- KNiP3O9 in R3: r²SCAN (remark: the magnetic order is undecided) net magnetic moment 2.00 μB per formula unit
- Fe14ZnAl in P4/mmm: r²SCAN total magnetic moment 35.94 μB per formula unit
- NiRh4Cu in P4/mmm: r²SCAN net moment 2.74 μB/formula unit
- Mg2Ti7O15 in P21/m: r2SCAN+U magnetic moment 2.00 μB per formula unit